First-principles data

When RuLaGeN in P4/nmm, #129 is calculated with r2SCAN, the field gradient Vzz (N) is 1.39 ×10²¹ V/m², the field gradient's asymmetry (N) is 0.00, the quadrupole coupling size (N) is 0.688 MHz and the highest NQR line (N) is 0.516 MHz.
We ran r2SCAN on YIr2GaSi in P4/nmm and found that its field gradient Vzz (Si) is -2.38 ×10²¹ V/m² and its field gradient's asymmetry (Si) is 0.00.
When Pd2AuAl3 in P4/mmm is calculated with r2SCAN, the field gradient Vzz (Pd) is 0.25 ×10²¹ V/m², the field gradient's asymmetry (Pd) is 0.00, the quadrupole coupling size (Pd) is 3.96 MHz and the highest NQR line (Pd) is 1.19 MHz.
When RbAsIF$_3$ in P$\bar{1}$, #2 is calculated with r2SCAN, the field gradient Vzz (Rb) is -1.54 ×10²¹ V/m², the field gradient's asymmetry (Rb) is 0.77, the quadrupole coupling size (Rb) is 4.97 MHz, the highest NQR line (Rb) is 2.72 MHz, the field gradient Vzz (As) is -23.0 ×10²¹ V/m² and the field gradient's asymmetry (As) is 0.11.
We ran r²SCAN+U on VScY$_2$O$_6$ in R3, #146 and found that its field gradient Vzz (Sc) is 1.13 ×10²¹ V/m², its field gradient's asymmetry (Sc) is 0.00, its quadrupole coupling size (Sc) is 6.00 MHz, its highest NQR line (Sc) is 1.29 MHz, its field gradient Vzz (V) is 8.37 ×10²¹ V/m² and its field gradient's asymmetry (V) is 0.01.
We ran r2SCAN on RuSnCa$_2$O$_6$ in P2$_1$/c, #14 and found that its field gradient Vzz (Ru) is 16.7 ×10²¹ V/m², its field gradient's asymmetry (Ru) is 0.05, its quadrupole coupling size (Ru) is 186 MHz and its highest NQR line (Ru) is 55.8 MHz.
We ran r²SCAN+U on BaCuO2 in P3121 and found that its field gradient Vzz (Ba) is -7.93 ×10²¹ V/m², its field gradient's asymmetry (Ba) is 0.91, its quadrupole coupling size (Ba) is 45.2 MHz, its highest NQR line (Ba) is 25.5 MHz, its field gradient Vzz (Cu) is 11.9 ×10²¹ V/m² and its field gradient's asymmetry (Cu) is 0.52.
We ran r2SCAN on Zn$_4$Cu$_4$Pt in I4/mmm, #139 and found that its field gradient Vzz (Cu) is -2.52 ×10²¹ V/m², its field gradient's asymmetry (Cu) is 0.61, its quadrupole coupling size (Cu) is 13.4 MHz, its highest NQR line (Cu) is 7.10 MHz, its field gradient Vzz (Zn) is 1.42 ×10²¹ V/m² and its field gradient's asymmetry (Zn) is 0.78.
When Cu$_3$GeSe$_4$ in I$\bar{4}$2m, #121 is calculated with r2SCAN, the field gradient Vzz (Ge) is -0.01 ×10²¹ V/m², the field gradient Vzz (Se) is 28.0 ×10²¹ V/m² and the field gradient's asymmetry (Se) is 0.03.
We ran r2SCAN on MnNi$_2$Ge in P4/mmm, #123 and found that its field gradient Vzz (Ni) is -5.17 ×10²¹ V/m², its field gradient's asymmetry (Ni) is 0.09, its quadrupole coupling size (Ni) is 20.3 MHz, its highest NQR line (Ni) is 10.1 MHz, its field gradient Vzz (Mn) is -4.48 ×10²¹ V/m² and its field gradient's asymmetry (Mn) is 0.01.
When CuPt$_3$Ta in C2/c, #15 is calculated with r2SCAN, the field gradient Vzz (Ta) is 11.0 ×10²¹ V/m², the quadrupole coupling size (Ta) is 842 MHz, the highest NQR line (Ta) is 173 MHz, the field gradient Vzz (Cu) is 2.91 ×10²¹ V/m² and the field gradient's asymmetry (Cu) is 0.62.
When IrTi$_2$Ba$_4$O$_{10}$ in Cmce, #64 is calculated with r2SCAN, the field gradient Vzz (Ti) is 0.61 ×10²¹ V/m², the field gradient's asymmetry (Ti) is 0.62, the quadrupole coupling size (Ti) is 3.66 MHz and the highest NQR line (Ti) is 0.753 MHz.
When ordered Cs$_{0.25}$Rb$_{0.75}$Cl in Pm$\bar{3}$m, #221 is calculated with r²SCAN+rVV10, the field gradient Vzz (Cs) is 0.00 ×10²¹ V/m² and the field gradient Vzz (Rb) is 0.00 ×10²¹ V/m².
When Tl$_3$AsCl$_6$ in P2$_1$/c, #14 is calculated with r²SCAN+rVV10, the field gradient Vzz (As) is -0.81 ×10²¹ V/m², the field gradient's asymmetry (As) is 0.28, the quadrupole coupling size (As) is 6.06 MHz and the highest NQR line (As) is 3.07 MHz.
When Pd$_4$EuK in F$\bar{4}$3m, #216 is calculated with r2SCAN, the field gradient Vzz (K) is 0.00 ×10²¹ V/m², the field gradient Vzz (Eu) is 0.00 ×10²¹ V/m², the field gradient Vzz (Pd) is -10.2 ×10²¹ V/m², the field gradient's asymmetry (Pd) is 0.00, the quadrupole coupling size (Pd) is 163 MHz and the highest NQR line (Pd) is 49.0 MHz.
When NbNaO$_3$ in Pm$\bar{3}$m, #221 is calculated with r2SCAN, the field gradient Vzz (Na) is 0.00 ×10²¹ V/m², the field gradient Vzz (Nb) is 0.00 ×10²¹ V/m², the field gradient Vzz (O) is 0.80 ×10²¹ V/m², the field gradient's asymmetry (O) is 0.00, the quadrupole coupling size (O) is 0.497 MHz and the highest NQR line (O) is 0.149 MHz.